- Cd1 In2 Ti2 Zr1 [I4/mmm]: PET-OMat-S (machine-learned potential) (remark: without LO-TO splitting) maximum zone-center phonon frequency (no LO-TO splitting) 231 1/cm
- MgZnS2 [P-4m2], (113) surface: r²SCAN surface energy γ 0.78 J/m²
- Ca2 O16 Zr7 [P-1]: r²SCAN V/N 12.5 Å³ per atom
- Cu2 Ga1 La1 [P6_3/mmc]: r²SCAN NN Cu–Ga separation 2.48 angstrom, NN La–Cu separation 2.99 angstrom
- Al2 Ca5 P6 [Pbam], at a temperature of 300 K: r²SCAN third-order force as a percentage of the second-order force for classical thermal displacements 18, four-phonon percentage of the total scattering rate of heat-carrying phonons 5, tunnelling contribution as a percentage of thermal conductivity 8
- Cr1 Fe14 Mn1 [Cmmm]: r²SCAN ΔHf 0.04 eV/atom
- Cu2 S3 Si1 [Cmc2_1], (010)-plane biaxial strain: +2.25%: GGA-PBEsol strain energy Es 8.744 meV atom⁻¹, mean in-plane stress (negative in compression) 3.592 GPa
- H6 Rh1 Y1 [R-3m]: HSE lowest ω_opt(Γ) (< 0 if imaginary) 81.61 1/cm
- NaGaSCl2 [C2/c], temperature: 300: Boltzmann equation in PET-MAD, on a structure that the potential relaxed and DFT didn't average fractional linewidth Γ/ω at T = 300 K from the phonon BTE with an ML potential 8.00 %
- Ag (110) on a rhombohedral BaTiO3 (11-20) substrate: r2SCAN+rVV10 (remark: this method failed a lab check: work of separation) ideal work of separation (W_sep) 0.873 J/m²
- Fe1 Ru1 Ta1 Zn1 [F-43m]: r²SCAN D(EF) 0.33 per eV per atom
- F6 In1 Na1 Sr1 [P-31c]: r2SCAN shifted to the HSE06 gap long-wavelength refractive index 1.41, high-frequency relative permittivity 1.98, refractive index n (λ = 589 nm) 1.41, zero-frequency electronic birefringence Δn(0) 0.008, double refraction for 589 nm light 0.009, Abbe number Vd 89
- Bi1 Gd1 Sr1 [I4/mmm]: r2SCAN+rVV10 V/N 34.5 Å³ per atom
- Ge2 Li7 [Cmmm], conduction-band electrons: HSE06 + SOC 300 K Seebeck coefficient when doped to 1e+18 carriers per cubic centimeter -3 μV K⁻¹, 300 K Seebeck coefficient when doped to 1e+19 carriers per cubic centimeter -3 μV K⁻¹, 300 K Seebeck coefficient when doped to 1e+20 carriers per cubic centimeter -3 μV K⁻¹, 300 K Seebeck coefficient when doped to 1e+21 carriers per cubic centimeter -1 μV K⁻¹
- Co3 Ge1 Mn2 [Cmmm]: r2SCAN + SOC total spin magnetisation (μ₀M_spin) 1.57 T
- Mn4Al11 [P-1], j: 0.57, double counting: fixed, bands: pbesol, kelvin: 600: PBEsol+DMFT at 600 K with J = 0.57 eV and a fixed double counting smaller of the magnetic-ion shares of the valence and conduction band edge states in DMFT, taken as 0 when no gap exists or a wide band sets it 0.00 %
- H1 Na2 P1 [Cmcm]: HSE calculated minimum direct energy gap 2.20 eV, calculated E_gap with SO coupling 2.19 eV
- La4 N2 Te3 [C2/m], at a temperature of 300 K: r2SCAN+rVV10 median heat-carrier speed in the most thermally conductive direction 1.2 km/s, median phonon scattering time for heat-carrying modes in the direction of best heat conduction 7.5 ps
- CmTe2O5Br [I4/mmm]: r2SCAN+rVV10 net magnetisation 0.00 μB per formula unit
- CmCl3 [P6_3/m]: r²SCAN rms displacement of Cm along c at 298 K 0.087 angstrom, root-mean-square thermal displacement of Cm atoms perpendicular to the c axis at 298 K 0.101 angstrom, rms displacement of Cl along c at 298 K 0.106 angstrom, rms displacement of Cl perpendicular to c at 298 K 0.109 angstrom
- Hf2InC MAX phase, (10-10) surface: r2SCAN+rVV10 surface energy γ 2.18 J/m²
- Ag2 Co2 F7 [I4_1/amd]: r2SCAN+U D(EF) 0.50 per eV per atom
- Al8 Cr4 Yb1 [I4/mmm]: r²SCAN ΔHf -0.28 eV/atom
- Li1 Nb3 O8 [Cm]: r²SCAN stiffness matrix element C46 0.9 GPa